First-principles data

* SrAl4O7 (C2/c), Ni on Al's site: the study of a defect (r2SCAN, against HSE06's band edges) defect's formation energy in mid-gap, under the growth that favours it 1.14 eV
* MgHg₄Se₅ (I4̄m2, #119), Naᵢ: the study of a defect (r2SCAN+rVV10, against HSE06's band edges) defect's formation energy in mid-gap, under the growth that favours it -0.22 eV, interstitial's formation energy in mid-gap, from its element -2.00 eV
* Ag₂GeSeS₂ (Cmc2₁, #36), Co_Ag: the study of a defect (r2SCAN, against HSE06's band edges) defect's formation energy in mid-gap, under the growth that favours it 0.45 eV
* corundum-type Mg₄Ta₂O₉, Naᵢ: the study of a defect (r2SCAN, against HSE06's band edges, with one trapped carrier's self-interaction removed) defect's formation energy in mid-gap, under the growth that favours it 0.66 eV, interstitial's formation energy in mid-gap, from its element -0.23 eV
* Ag₂Ga₂SeS₃ (C2, #5), Co_Ga: the study of a defect (r2SCAN, against HSE06's band edges) defect's formation energy in mid-gap, under the growth that favours it 0.44 eV, defect's formation energy in mid-gap on its cheapest site, under the growth that favours it 0.44 eV
* MgZnSi2As4 (I-4), Cu on Zn's site: the study of a defect (r2SCAN, against HSE06's band edges, with one trapped carrier's self-interaction removed) defect's formation energy in mid-gap, under the growth that favours it 0.06 eV